Sr₂CoGe₂O₇ (space group P4̄2₁m, no. 113) by r2SCAN+U => theoretical band gap 2.6 eV
Ti2NbCu (space group P4/mmm) by DFT-r2SCAN => reflectance (450 nm) 54 %, reflectance (550 nm) 58 %, reflectance (633 nm) 60 %, reflectance (650 nm) 60 %
aluminum telluride AlTe (space group P3̄m1, no. 164) by HSE06+D3 => density 4.032 g/cm³, mean distance to the nearest neighbour 2.607 Å, lattice constant a 4.089 Å, lattice constant c 8.792 Å, mean distance from the Al site to its first shell of neighbours 2.544 Å
PdO2 (space group P-3m1) by DFT-HSE06 => theoretical least direct gap 2.88 eV, theoretical band gap with spin-orbit coupling 2.46 eV